{"compound": "Sr₄OCl₆", "space_group": "#186", "method": "r2SCAN", "volume of the conventional unit cell [Å³]": 563.9, "number of atoms in the cell": 22}